formula	space group	system	method	remark	result	expt.
Dy3FeO6	Cmc21	57Fe Mössbauer spectrum	DFT (r2SCAN)	4f moments left out	Fe IS vs. α-Fe 0.26 mm/s; Fe quadrupole splitting -0.89 mm/s; iron electric field gradient (V_zz) -5.32 ×10²¹ V/m²; EFG asymmetry parameter η at the Fe site 0.13; Fe spin moment (atomic sphere) 3.63 μB	-
Rh2IrTi3	P4/mmm	(1 0 1) surface plane, 8.4 Å slab	hybrid DFT (HSE06)	doubtful: it includes the strain energy of another functional's geometry	E_surf 2.2 J m⁻²	-
hexagonal YSi2 (10-10) on top of orthorhombic InGaN2 (100) [wurtzite (11-20)]	-	-	r2SCAN+rVV10	-	shortest nearest-neighbor distance across the interface 1.76 angstrom; interface dipole (ID) 0.86 eV	-
zinc-blende InP	F-43m	substitutional Mg on the In site	r2SCAN+rVV10 with HSE06 band edges	-	acceptor ionization energy (0/-) 0.04 eV; trap depth E_c − E_t (0/-) 1.37 eV	InP (F-43m): defect level above the valence band 41 meV, or 0.041 eV (for Mg, shallow acceptor), defect level above the valence band 41 meV (for Mg, shallow acceptor, cation site)
WCrMnO6	P-1	-	r2SCAN+U	-	computed bandgap energy 1.0 eV	-
Y4GeSe3	I4/mmm	(0 0 1) surface plane	DFT (PBEsol)	-	E_surf 0.7 J m⁻²	-
orthorhombic perovskite CeBaO3	Pnma	-	DFT (r2SCAN)	-	formation enthalpy -3.4 eV per atom	formation enthalpy -1688.6 kJ/mol, or -3.5002 eV/atom (perovskite, powder, 298 K, solution calorimetry)
CsHgBiF6	P312	(11-20) surface, 6.2 Å film	DFT (LDA)	doubtful: it includes the strain energy of another functional's geometry	E_surf 0.4 J m⁻²	-
ordered Mg0.4Cd0.6Te0.2S0.8	I-4m2	(0 0 1) surface plane, terminated by a half layer of Te over Cd	r2SCAN+rVV10	-	E_surf 0.8 J m⁻²	-
Ti4GeC2P	P-6m2	neutral C interstitial, 32-atom cell	DFT (r2SCAN)	-	greatest distance moved by any host atom 0.095 angstrom	-
CaTiGeO5	C2/c	-	DFT (r2SCAN)	-	bulk elastic modulus 123 GPa	-
ordered InAs0.5P0.5	P-4m2	-	r2SCAN+rVV10	-	r2SCAN Boltzmann-transport lattice thermal conductivity κ_l along the best-conducting direction at 300 K 38.68 W/mK	-
Pd3Se2	Cmcm	substitutional Br on the Se site (8-fold site), substitution level 1/12	rev-vdW-DF2	-	substitutional energy 0.3 eV	-
Ga8Ir3Lu3	Immm	-	DFT (r2SCAN)	-	CIELAB lightness 76; a* -1; yellowness (b*) 2; colour coordinate C* (CIELAB) 2	-
UTlOBr4	C2/m	-	r2SCAN+rVV10	-	formation enthalpy -1.8 eV per atom	-
Au2CoLa8	C2/m	-	DFT (r2SCAN)	-	mean Bader effective charge Q_B of La 0.74 e; mean Bader effective charge Q_B of Co -1.78 e; mean Bader effective charge Q_B of Au -2.07 e	-